Calculated properties

Crystal & Space group & Functional & Result \\
\hline
Nb$_6$AlSn & Pm$\bar{3}$, cubic & DFT (LDA) & volume of the unit cell 137.1 Å³; number of atoms in the cell 8 \\
Ra$_2$NaAg$_3$Si$_2$S$_8$ & P2, monoclinic & DFT (PBEsol) & volume of the unit cell 371.4 Å³; number of atoms in the cell 16 \\
TaSbO$_4$ & Pnna, orthorhombic & HSE06+D3 & volume of the unit cell 318.2 Å³; number of atoms in the cell 24 \\
BeZr$_6$Cl$_{12}$ & R$\bar{3}$, rhombohedral & r2SCAN+rVV10 & volume of the unit cell (hexagonal axes) 1323 Å³; number of formula units Z 3; volume per atom 23.21 Å³ \\
K$_2$RuNbO$_6$ & Fmm2, orthorhombic & DFT (r2SCAN) & volume of the unit cell (40 atoms) 533.2 Å³ \\
CaAg$_2$Si$_2$ & I4/mmm, tetragonal & DFT (PBEsol) & volume of the unit cell (10 atoms) 185.2 Å³; volume per atom 18.52 Å³ \\
MgZnSn & P63/mmc & DFT (r2SCAN) & volume of the unit cell 122.7 Å³; number of atoms in the cell 6 \\
SrTa$_2$O$_6$ (strontium metatantalate) & Fm$\bar{3}$m, cubic & hybrid DFT (HSE06) & volume of the unit cell 3940 Å³; number of atoms in the cell 288; volume per atom 13.68 Å³ \\
kochkarite (PbBi4Te7) & P-3m1 & GFN1-xTB (tight binding) & volume of the unit cell (12 atoms) 363.2 Å³; volume per atom 30.27 Å³ \\
Cs$_3$K$_3$H$_4$F$_2$ & C2, monoclinic & SCAN+rVV10 & volume of the unit cell 601.3 Å³; number of atoms in the cell 24; volume per atom 25.05 Å³ \\
MnRuGa$_6$ & Pmn2$_1$, orthorhombic & DFT (r2SCAN) & volume of the unit cell (Z = 2) 272.5 Å³; volume per atom 17.03 Å³ \\
Al$_3$ScO$_6$ & R$\bar{3}$, rhombohedral & DFT (r2SCAN) & volume of the unit cell (hexagonal axes, 60 atoms) 580.3 Å³ \\
NiGe$_2$ (nickel digermanide) & Fm$\bar{3}$m, cubic & DFT (LDA) & volume of the unit cell (12 atoms) 176.9 Å³ \\
Hf$_2$SnGeO$_8$ & Immm, orthorhombic & DFT (PBE) & volume of the unit cell (24 atoms) 286.2 Å³ \\
La$_7$In & Fm$\bar{3}$m, cubic & DFT (r2SCAN) & volume of the unit cell (Z = 4) 1092 Å³; volume per atom 34.13 Å³ \\
Ca$_2$PuZrN$_4$ & P2/m, monoclinic & DFT (r2SCAN) & volume of the unit cell 113.2 Å³; number of formula units Z 1; volume per atom 14.15 Å³ \\
Ba2YInTe5 & Cmc21 & r2SCAN+rVV10 & volume of the unit cell 1304 Å³; number of formula units Z 4 \\
InSbSe3 & R3m & PBE+D4 & volume of the unit cell (hexagonal axes, 15 atoms) 388.2 Å³ \\
Ca3ZrO5 & Pnnm & DFT (r2SCAN) & volume of the unit cell 492.1 Å³; number of atoms in the cell 36 \\
Ga$_3$InSb$_4$ & P3m1, trigonal & PBE+D3(BJ) & volume of the unit cell (8 atoms) 242.9 Å³ \\
NaAuH$_2$O$_2$ & Pm, monoclinic & DFT (PBEsol) & volume of the unit cell (6 atoms) 64.58 Å³; volume per atom 10.76 Å³ \\
half-Heusler DyNiSb & - & MACE-MPA-0 (machine-learned potential) & volume of the unit cell 257.6 Å³; number of formula units Z 4 \\
BaN$_2$ (barium pernitride) & C2/c, monoclinic & hybrid DFT (HSE06) & volume of the unit cell (Z = 4) 221.8 Å³ \\
FrRbCuAgTe$_2$ & C2/m, monoclinic & DFT (r2SCAN) & volume of the unit cell (24 atoms) 837.7 Å³ \\